First-principles data

Calculations on the magnesium manganese silicide MgMnSi in P4/nmm, tetragonal with GGA-PBEsol yield a unit-cell volume of 90.63 Å³ and a number of formula units Z of 2.
With N12, we obtain for the zirconium zinc germanide Zr2Zn3Ge in Pmm2, orthorhombic a cell volume V of 100.3 Å³ and a number of formula units Z of 1.
With r²SCAN, we obtain for Pd2Te2SeS in Pm a cell volume of 130.3 Å³ and a number of formula units Z of 1.
With r²SCAN, we obtain for CrRh2Te4 in C2/m a volume of the unit cell of 326.9 Å³ and a number of atoms in the cell of 14.